Y2POF in P-3m1 by r²SCAN+rVV10 → net magnetic moment 0.00 μB per formula unit
HfZr3C2 in P-6m2 by DFT-r2SCAN → net magnetic moment 0.00 μB per formula unit
CrThS₃ in P2₁/m by DFT-r2SCAN → net magnetic moment 0.00 μB per formula unit
LaNdSe₃ in Pnma by r²SCAN+rVV10 (remark: 4f moments left out) → net magnetic moment 0.00 μB per formula unit
Rb2Np2ZrS6 in C2/m by r²SCAN+rVV10 → net magnetic moment 8.00 μB per formula unit
Cs₃AlTe₃ in P2₁/c by r²SCAN+rVV10 → net magnetic moment 0.00 μB per formula unit
NaPd₂PtO₆ in Cmmm by DFT-r2SCAN (remark: the magnetic order is undecided) → net magnetic moment 0.62 μB per formula unit
K3NaCrCl6 in R-3m by SCAN (remark: another spin order may be lower) → net magnetic moment 4.00 μB per formula unit
antiperovskite Mn3NiN in Pm-3m by DFT-r2SCAN → net magnetic moment 0.00 μB per formula unit
YIr₃B in Pm-3m by DFT-r2SCAN → net magnetic moment 0.00 μB per formula unit
YCu₄Si₃ in P4/mmm by DFT-r2SCAN → net magnetic moment 0.00 μB per formula unit
Cs2UI6 in Fm-3m by DFT-PBEsol (remark: other calculations of this phase find no net moment) → net magnetic moment 2.00 μB per formula unit